DFT results

[PET-OMAD-S (machine-learned potential)] ordered Cd0.5Zn0.5Te (R-3m): conventional cell volume (hexagonal axes, 12 atoms) = 296.9 Å³
[r²SCAN+rVV10] strontium telluride (SrTe2) (C2/c): conventional cell volume (12 atoms) = 433.3 Å³
[MACE-MPA-0 (machine-learned potential)] PbSnSb2O4Cl2 (Amm2): conventional cell volume = 391.2 Å³, number of atoms in the cell = 20
[r2SCAN] ferroelectric LiNbO3 (R3c): conventional cell volume (hexagonal axes) = 317.4 Å³, number of formula units Z = 6, volume per atom = 10.58 Å³
[r²SCAN+U] iron titanium oxide (Fe6Ti4O15) (P-1): conventional cell volume = 525.5 Å³, number of atoms in the cell = 50
[r2SCAN] Sr-Mg-Cu compound Sr6MgCu2 (Immm): conventional cell volume = 1380 Å³, number of formula units Z = 4, volume per atom = 38.33 Å³
[vdW-DF3-opt2] Hf4SiC2 (Cmcm): conventional cell volume = 427.2 Å³, number of formula units Z = 4, volume per atom = 15.26 Å³
[PBEsol] Cu2NF (I41/amd): conventional cell volume = 163.9 Å³, number of formula units Z = 4, volume per atom = 10.24 Å³
[PBEsol] LaNa2BiS4 (P2/m): conventional cell volume = 193.0 Å³, number of atoms in the cell = 8
[r2SCAN] scandium arsenide (Sc3As) (I-4): conventional cell volume (Z = 8) = 682.2 Å³
[PBE] tungsten iridium oxide (WIrO4) (P-421m): conventional cell volume (12 atoms) = 136.5 Å³
[LDA] potassium scandium lead oxide (KScPb2O6) (Amm2): conventional cell volume = 285.6 Å³, number of atoms in the cell = 20